Calculated properties

Task: estimate the r2SCAN+rVV10 result for Ho1 I1 S1 in Pmmn.
Answer: hole DOS effective mass 1.9 m0, VB effective density of states at 300 K 6.6e+19 cm^-3 and energy separation ΔE to the next valence band 0.00 eV

Task: estimate the r²SCAN result for Al1 Ge1 Zr2 in P21/m.
Answer: unsigned quadrupole coupling constant (QCC) of Ge 7.68 MHz and max. NQR freq. (Ge) 1.25 MHz

Task: estimate the r2SCAN shifted to the HSE06 gap result for Cs1 H2 K1 Pd1 in I4mm.
Answer: real part of the refractive index at 589 nm with the electric field perpendicular to c 3.31 and RI at 589 nm (along c) 2.07

Q: What does r²SCAN give for Ca4 N2 S1 in Cmcm?
A: The vibrational free energy at 50 K is 46 meV per atom, the vibrational free energy at 100 K is 44 meV per atom, the vibrational free energy at 200 K is 32 meV per atom, the vibrational free energy at 298 K is 11 meV per atom, the vibrational free energy at 600 K is -94 meV per atom and the vibrational free energy at 1000 K is -292 meV per atom.

Task: estimate the r2SCAN+rVV10 with HSE06 band edges result for P63mc InN(11-20) on P4mm BaTiO3(110) (remark: this method missed its lab check).
Answer: valence band offset Ev(film) − Ev(substrate) 1.60 eV and conduction band offset Ec(film) − Ec(substrate) -1.00 eV

Q: What does r2SCAN+rVV10 give for cubic GaAs (110) grown on tetragonal CuGaSe2 (110)?
A: The interfacial separation energy per unit area is 1.36 J/m2, the shortest interatomic distance across the interface is 2.33 Å and the dipole at the interface is -0.12 eV.

Q: What does r²SCAN give for Na3AsS3 in P213 (remark: signs depend on the cell's orientation)?
A: The piezoelectric strain coefficient d14 is 6.2 pC/N.

Task: estimate the r²SCAN result for Nb3 Ru1 in Pm-3n.
Answer: volumetric mass density 9.28 g/cm³, energy above the convex hull of competing phases 9 meV per atom, E_coh per atom 6.64 eV atom⁻¹ and density of states at the Fermi energy 0.75 per eV per atom